At the DFT-r2SCAN level, monoclinic Au2GaMg8 [C2/m] shows a real part of the relative permittivity at 633 nm of -23 and an imaginary dielectric function ε2(633 nm) of 22. According to r²SCAN+rVV10, the (001) facet of monoclinic Sb3Se6Y [P21/m] has an E_surf of 0.25 J/m2. At the r²SCAN+rVV10 level, the (011) facet of orthorhombic SiTe2Y3 [Immm] (terminated by a half layer of Y over Te) shows a workfunction of 2.58 eV. According to DFT-r2SCAN, tetragonal GeMnZr [P4/nmm] has a ratio of absorption cross-section to particle volume for a small sphere suspended in water at wavelengths of 400 to 700 nm of 15 μm²/μm³ and a ratio of absorption cross-section to particle volume for a small sphere suspended in water at wavelengths of 700 to 1350 nm of 5.0 μm²/μm³. At the DFT-r2SCAN level, tetragonal CaNb2Ru3 [P4/mmm] shows a λep of 0.22, a partial λ of the lowest three phonon branches relative to λ_tot of 18 %, a critical temperature for superconductivity of 0.00 K, an anisotropic Tc of 0.13 K, an electronic specific heat coefficient γ including electron-phonon enhancement of 5.6 mJ/(K² mol of formula units) and a density of states at the Fermi level for both spins of 0.32 per eV per atom. At the DFT-r2SCAN level, hexagonal AsB2GeTa4 [P-6m2] shows an E_f of -0.65 eV atom⁻¹. According to r²SCAN+U+rVV10, trigonal Cl6NiRbTl [P312] has a VBM offset between the two spin channels of 0.24 eV and an opposite-spin conduction band edge above the CBM of 0.04 eV. According to r²SCAN with HSE06 band edges, F on O's site in Al3O3N [R-3m] (remark: further charges may be stable) has an unpaired-spin count for q = +1 of 0.00 and an unpaired-spin count for q = 0 of 1.